When the fcc Co(111)/Mg4Nb2O9(0001) contact is calculated with r²SCAN+rVV10 with HSE06 band edges (remark: this method failed a lab check: a barrier's change between two metals on one substrate), the φ_Bn is 2.35 eV and the φ_Bp is 2.90 eV.

We ran r²SCAN with HSE06 band edges on the Cu2Sb/BeTe(001) metal-semiconductor junction (remark: this method failed its lab check) and found that its φ_Bn is 1.89 eV and its φ_Bp is 0.52 eV.

When Rh2Sn on Si(111) is calculated with r²SCAN with HSE06 band edges (remark: this method failed its lab check), the φ_Bn is 0.62 eV and the φ_Bp is 0.50 eV.

When the Pt(110)/ZnV2O6(001) contact is calculated with r²SCAN+rVV10 with HSE06 band edges (remark: this method failed a lab check: a barrier's change between two metals on one substrate), the φ_Bn is 1.03 eV and the φ_Bp is 2.56 eV.